Task: estimate the r2SCAN+rVV10 result for Bi4Sb3Cl21 in R3, No. 146.
Answer: total spin moment 0.00 μB per formula unit

Q: What does DFT (r2SCAN) give for Hf3Tl2C2 in P-3m1?
A: The total spin moment is 0.00 μB per formula unit.

Task: estimate the r2SCAN+rVV10 result for GaSbS in Pbam, No. 55.
Answer: total spin moment 0.00 μB per formula unit

Task: estimate the r2SCAN+rVV10 result for Ti3SnO8 in Cmmm.
Answer: total spin moment 0.00 μB per formula unit